{"compound": "Zr2Pd2InBi", "space_group": "I-42d", "method": "r2SCAN + spin-orbit coupling", "remark": "The undoped crystal's own electrons and holes change the coefficient by 10 μV/K or more up to 10¹⁹ per cm³ at 600 K and up to 10²⁰ at 900 K, and the second set's often at heavier doping and lower temperature too. Those values, of which some even have their sign reversed, hang on the gap, and on giving electrons and holes the same relaxation time. HSE06 gives these bands a gap of 0.56 eV", "Seebeck coefficient S_a of the undoped material at room temperature [μV/K]": -196, "Seebeck coefficient S_a of the undoped material at 600 K [μV/K]": -117, "Seebeck coefficient S_a of the undoped material at 900 K [μV/K]": -102, "S_c (undoped, 300 K) [μV/K]": -276, "S_c (undoped, 600 K) [μV/K]": -190, "S_c (undoped, 900 K) [μV/K]": -158}